Calculated properties

r2SCAN+rVV10 with HSE06 band edges gives an orthorhombic Ru4Si3(001) contact to tetragonal Ba2SnO4(001) (remark: this method failed a lab check: a barrier's change between two metals on one substrate) a Schottky barrier Φn of 0.818 eV and a Schottky barrier Φp of 3.60 eV.
r2SCAN+rVV10 with HSE06 band edges predicts that an orthorhombic V2B3(010) contact to tetragonal MgF2(100) (remark: this method failed a lab check: a barrier's change between two metals on one substrate) has a Schottky barrier Φn of 2.11 eV and a Schottky barrier Φp of 7.52 eV.
r2SCAN with HSE06 band edges predicts that a Nb5Sb4/c-BN(001) stack (remark: this method failed its lab check) has a Schottky barrier Φn of 3.18 eV and a Schottky barrier Φp of 2.60 eV.
r2SCAN with hybrid band edges gives amorphous Ge0.6Ba0.4O1.6 on 4H-SiC (remark: a learned potential made the glass; this method failed a lab check: barrier for electrons) an electron tunneling barrier of 0.338 eV.
r2SCAN with HSE06 band edges gives a Zn/CdSe(0001) stack (remark: this method failed a lab check: a barrier's change between two contacts on one III–V crystal; this method failed a lab check: a barrier's change between two nitrides or other such compounds on Si or Ge) a Schottky barrier Φn of -0.0927 eV and a Schottky barrier Φp of 1.51 eV.
r2SCAN+rVV10 with HSE06 band edges gives a cubic TiIr3(100) contact to tetragonal ZrO2(100) (remark: this method failed a lab check: a barrier's change between two metals on one substrate) a Schottky barrier Φn of 1.62 eV and a Schottky barrier Φp of 4.07 eV.
r2SCAN+rVV10 with HSE06 band edges predicts that P63/mmc Ta2AlC(0001) on I-42d AgGaSe2(103) (remark: this method failed a lab check: a barrier's change between two metals on one substrate) has a Schottky barrier Φn of 0.0795 eV and a Schottky barrier Φp of 1.31 eV.
r2SCAN+rVV10 with HSE06 band edges gives I4/mcm Co2B(101) on Cmcm BaZnOS(010) (remark: this method failed a lab check: a barrier's change between two metals on one substrate) a Schottky barrier Φn of 1.08 eV and a Schottky barrier Φp of 2.30 eV.
r2SCAN with HSE06 band edges predicts that IrSi on GaP(001) (remark: this method failed a lab check: a barrier's change between two contacts on one III–V crystal; this method failed a lab check: a barrier's change between two nitrides or other such compounds on Si or Ge) has a Schottky barrier Φn of 1.27 eV and a Schottky barrier Φp of 0.96 eV.
r2SCAN+rVV10 with HSE06 band edges gives a cubic Na(110) contact to monoclinic HfO2(111) (remark: this method failed a lab check: a barrier's change between two metals on one substrate) a Schottky barrier Φn of 0.755 eV and a Schottky barrier Φp of 4.91 eV.
r2SCAN+rVV10 with HSE06 band edges gives a tetragonal V5Si3(100) contact to tetragonal SnO2(100) (remark: this method failed a lab check: a barrier's change between two metals on one substrate) a Schottky barrier Φn of -0.356 eV and a Schottky barrier Φp of 3.21 eV.
r2SCAN+rVV10 with HSE06 band edges predicts that Im-3m Nb(100) on Pna21 ZnGeN2(010) (remark: this method failed a lab check: a barrier's change between two metals on one substrate) has a Schottky barrier Φn of 0.91 eV and a Schottky barrier Φp of 2.35 eV.
r2SCAN+rVV10 with HSE06 band edges gives a rhombohedral PdCoO2(0001) contact to tetragonal AgTaF6(102) (remark: this method failed a lab check: a barrier's change between two metals on one substrate) a Schottky barrier Φn of 2.78 eV and a Schottky barrier Φp of 2.42 eV.
r2SCAN+rVV10 with HSE06 band edges gives a hexagonal Cr2AlC(10-10) contact to orthorhombic Zn2SnO4(100) [spinel (110)] (remark: this method failed a lab check: a barrier's change between two metals on one substrate) a Schottky barrier Φn of 0.21 eV and a Schottky barrier Φp of 2.61 eV.
r2SCAN with HSE06 band edges predicts that Hf5Si3 on Si(111), with segregated Mo (remark: this method failed its lab check) has a Schottky barrier Φn of 0.36 eV and a Schottky barrier Φp of 0.76 eV.
r2SCAN with HSE06 band edges gives a La/AlGaSb2(110) stack (remark: this method failed a lab check: a barrier's change between two contacts on one III–V crystal; this method failed a lab check: a barrier's change between two nitrides or other such compounds on Si or Ge) a Schottky barrier Φn of 0.136 eV and a Schottky barrier Φp of 0.712 eV.